When HfYGe2N5 (#111) is calculated with r²SCAN, the net moment is 0.00 μB/formula unit.
When VSn6La17O36 (#1) is calculated with r²SCAN (remark: the magnetic order is undecided), the net moment is 2.00 μB/formula unit.
When MnFeSiO4 (P21) is calculated with r²SCAN+U, the net moment is 0.00 μB/formula unit.
We ran r²SCAN+U on Ni3O5B (#55) and found that its net moment is 3.00 μB/formula unit.
When AlPS4 (#16) is calculated with r²SCAN+D4, the net moment is 0.00 μB/formula unit.
We ran r²SCAN on Na2TiCrSe4 (P2/m) and found that its net moment is 4.0 μB/formula unit.
We ran r²SCAN+rVV10 on BeZnGe2N4 (#7) and found that its net moment is 0.00 μB/formula unit.
When RuBa2OF6 (#9) is calculated with r²SCAN, the net moment is 0.00 μB/formula unit.